DFT results

Within hybrid DFT (HSE06), CdSeO4 (space group Pmn21) is found to have a calculated smallest direct gap of 4.35 eV and a calculated band gap in the presence of spin-orbit coupling of 4.23 eV.
Ag₂O₄SnZn (space group P2/c, no. 13) was studied in hybrid DFT (HSE06), where its calculated smallest direct gap equals 1.73 eV and its mass density equals 7.10 g/cc.
Within HSEsol, Cs2TlNbSe4 (space group P212121) is found to have a calculated smallest direct gap of 2.87 eV, a calculated band gap in the presence of spin-orbit coupling of 2.73 eV, a mass density of 5.03 g/cc and a decomposition energy ΔEd (compound minus competing phases) of 12 meV per atom.
Within hybrid DFT (HSE06), Y3BO6 (space group Cmc21) is found to have a calculated smallest direct gap of 6.13 eV and a calculated band gap in the presence of spin-orbit coupling of 6.09 eV.
In₄Se₇Sr (space group Pmn2₁, no. 31) was studied in hybrid DFT (HSE06), where its calculated smallest direct gap equals 2.13 eV and its calculated band gap in the presence of spin-orbit coupling equals 2.07 eV.
Cl₂FP (space group Pnma, no. 62) was studied in hybrid DFT (HSE06), where its calculated smallest direct gap equals 5.31 eV.
Ba₂CaCuF₁₄Sb₂ (space group C2/c, no. 15) was studied in r2SCAN+U, where its calculated smallest direct gap equals 2.55 eV and its calculated band gap in the presence of spin-orbit coupling equals 2.54 eV.
Within DFT (r2SCAN), Fe₂Na₂OSe₂ (space group I4/mmm, no. 139) is found to have a calculated smallest direct gap of 0.56 eV.
Within hybrid DFT (HSE06), Mg₃N₄W (space group I4̄3m, no. 217) is found to have a calculated smallest direct gap of 2.41 eV and a calculated band gap in the presence of spin-orbit coupling of 2.35 eV.
Within hybrid DFT (HSE06), O₇Pb₂V₂ (space group C2/m, no. 12) is found to have a calculated smallest direct gap of 3.46 eV.
Br₄CsCuNa₂ (space group Cmcm, no. 63) was studied in r2SCAN+rVV10, where its calculated smallest direct gap equals 2.69 eV.
Within hybrid DFT (HSE06), Br₈Mn₂Pt (space group C2/m, no. 12) is found to have a calculated smallest direct gap of 2.37 eV and a calculated band gap in the presence of spin-orbit coupling of 2.22 eV.
rutile-type F₂Pd was studied in hybrid DFT (HSE06), where its calculated smallest direct gap equals 3.20 eV, its mass density equals 5.62 g/cc and its decomposition energy ΔEd (compound minus competing phases) equals -168 meV per atom. In experiments on it, the density is 5.8 g/cm³ (tetragonal).
Na2LiLaBr6 (space group R3) was studied in hybrid DFT (HSE06), where its calculated smallest direct gap equals 5.69 eV, its calculated band gap in the presence of spin-orbit coupling equals 5.41 eV and its calculated direct band gap with SOC equals 5.60 eV.
Within hybrid DFT (HSE06), FeK₄O₄ (space group P1̄, no. 2) is found to have a calculated smallest direct gap of 2.62 eV.
Ba₆Cl₂HN₃ (space group P3̄m1, no. 164) was studied in hybrid DFT (HSE06), where its calculated smallest direct gap equals 1.95 eV and its calculated band gap in the presence of spin-orbit coupling equals 1.91 eV.